Task: estimate the r²SCAN + spin-orbit coupling result for p-type carriers in In₃Rh [#136] (remark: The undoped crystal's own electrons and holes change the coefficient by 10 μV/K or more up to 10²¹ per cm³ at 300 K, up to 10²¹ at 600 K and up to 10²¹ at 900 K, and the second set's often at heavier doping and lower temperature too. Those values, of which some even have their sign reversed, hang on the overlap, and on giving electrons and holes the same relaxation time. HSE06 gives these bands no gap).
Answer: Seebeck coefficient at 300 K (doping 1e+18 per cm³) -2 μV/K, Seebeck coefficient at 300 K (doping 1e+19 per cm³) -2 μV/K, Seebeck coefficient at 300 K (doping 1e+20 per cm³) -3 μV/K and Seebeck coefficient at 300 K (doping 1e+21 per cm³) -8 μV/K

Q: What does r2SCAN meta-GGA give for FeMo₃NPt [#198]?
A: The states at the Fermi level is 0.58 per eV per atom.

Task: estimate the r²SCAN+rVV10 shifted to the HSE06 gap result for CsFH₂ [#59].
Answer: onset of direct absorption at 1 per μm 6.83 eV, calculated onset above band gap 0.17 eV, onset of direct absorption at 10 per μm 8.04 eV, direct absorption at 589 nm 0.00 per μm and efficiency of an ideal solar cell 0.5 μm thick by direct absorption 0.0 %

Q: What does r²SCAN with HSE06 band edges give for the platinum vacancy (VPt) in BiCuPtS₃ [#19] (in the growth that favours it most)?
A: The formation energy with Fermi level in mid gap is 1.32 eV.